MgCdTeS [R3m] by phonons at Γ and the response to a field (r²SCAN+rVV10) -> static dielectric constant used in AMSET 8.5, effective POP energy 34 meV
Ba2SrCaPd [P4/mmm] by r²SCAN -> interband part of Im ε(ω) at a photon energy of 0.5 eV 35, interband part of Im ε(ω) at a photon energy of 0.75 eV 33, interband part of Im ε(ω) at a photon energy of 1 eV 28, interband part of Im ε(ω) at a photon energy of 1.25 eV 17, interband part of Im ε(ω) at a photon energy of 1.5 eV 15, interband part of Im ε(ω) at a photon energy of 2 eV 7.5